Calculated properties

Y2CdZn [Pmma] was studied in MACE-MPA-0 (machine-learned potential), where its volume of the unit cell equals 197.4 Å³ and its number of formula units Z equals 2.

Within r²SCAN+D3(BJ), rhombohedral Bi2Te3 [R-3m, No. 166] is found to have a unit cell volume (hexagonal axes) of 524.4 Å³ and a number of formula units Z of 3.

Within GGA-PBEsol, TaNbN2 [P321] is found to have a unit-cell volume of 134.5 Å³, a number of atoms in the cell of 12 and a volume per atom of 11.21 Å³.

Within vdW-DF-cx, Ga4TeSe3 [P3m1, No. 156] is found to have a unit cell volume of 213.4 Å³ and a number of formula units Z of 1.

In2Al2As2SbP [P1, No. 1] was studied in MACE-MPA-0 (machine-learned potential), where its unit-cell volume equals 215.5 Å³, its number of formula units Z equals 1 and its volume per atom equals 26.94 Å³.

SnRhF6 [R-3] was studied in r²SCAN, where its volume of the unit cell (hexagonal axes) equals 343.2 Å³ and its number of atoms in the cell equals 24.

HfNbN2 [P4/mmm, No. 123] was studied in rev-vdW-DF2, where its conventional cell volume (Z = 1) equals 44.88 Å³.

Sn4Ge4Te9S3 [P1, No. 1] was studied in rVV10, where its unit cell volume equals 647.9 Å³ and its number of formula units Z equals 1.

Al [R-3m, No. 166] was studied in GGA-PBEsol, where its volume of the unit cell (hexagonal axes) equals 146.6 Å³ and its number of atoms in the cell equals 9.

Within r²SCAN, ScInN2 [P3m1, No. 156] is found to have a conventional cell volume of 60.04 Å³ and a number of atoms in the cell of 4.

Ti5Co [P4/mmm] was studied in EAM (force field), where its unit cell volume (6 atoms) equals 99.73 Å³.

Pb2ZrTiO6 [P4mm, No. 99] was studied in GGA-PBEsol, where its volume of the unit cell (10 atoms) equals 135.4 Å³.